Calculations on SrCaC2O6 (Pmc21) (temp. 300 K) with DFT-r2SCAN yield an isochoric heat capacity of 2.18 MJ/(m³ K). Calculations on AlAsO4 (I-4) (temp. 600 K) with DFT-r2SCAN yield an isochoric heat capacity of 2.22 MJ/(m³ K). Calculations on NaCoPO4 (P21/c) (at 300 K) with r²SCAN+U yield an isochoric heat capacity of 2.10 MJ/(m³ K). Calculations on alpha-BaB2O4 (temp. 300 K) with DFT-r2SCAN yield an isochoric heat capacity of 1.77 MJ/(m³ K). With DFT-r2SCAN, we obtain for Ga2P3O9F3 (P63/m) (temp. 300 K) an isochoric heat capacity of 2.16 MJ/(m³ K).